DFT-PBE run on tetragonal B2MnW2 (P4/mbm) finished: magnetic moment = 0.00 μB per formula unit
vdW-DF3-opt2 run on monoclinic CuHgO6Se2 (P2_1/c) (remark: in its own antiferromagnetic order) finished: magnetic moment = 0.00 μB/formula unit
MVS run on VRuCoGa (P4mm) (remark: another spin order may be lower) finished: net magnetic moment = 1.19 μB per formula unit
DFT-r2SCAN run on tetragonal AlB2W2 (I-4m2) finished: net magnetic moment = 0.00 μB per formula unit
DFT-PBE run on ZrBe4C3 (R-3m) finished: magnetic moment per formula unit = 0.00 μB
DFT-PBEsol run on rhombohedral NaPrS2 (R-3m) (remark: another spin order may be lower) finished: net moment = 2.0 μB/formula unit
DFT-r2SCAN run on orthorhombic O3Zr5 (Cmc2_1) finished: magnetic moment = 0.00 μB per formula unit
DFT-r2SCAN run on AgNbO3 (Pbcm) finished: net moment = 0.00 μB/formula unit